Simulation summary

Crystal  Space group  Case  Theory  Result
I41md TaP(001) on Im-3m W(110)  -  -  r²SCAN+rVV10  smallest cross-interface atomic separation 2.57 Å
AgPbSeF  P4/nmm  +1% biaxial strain in the (001) plane  DFT (r2SCAN)  volume 20.4 Å3/atom